Computed values

Formula  Symmetry  Method  Remark  Result
Zn3CdSTe3  Amm2, orthorhombic  BEEF-vdW  -  cell volume V (16 atoms) 467.6 Å³
perovskite potassium trifluoroferrate(II)  -  GGA-PBE  not the ground state  unit cell volume (Z = 1) 71.92 Å³; volume per atom 14.38 Å³
As4S3Te3  Cm  rev-vdW-DF2  -  volume of the unit cell 492.0 Å³; number of formula units Z 2
zirconium nickel silicide (ZrNiSi2)  Pmm2, orthorhombic  PET-OMat-S (machine-learned potential)  -  unit cell volume 243.8 Å³; number of atoms in the cell 16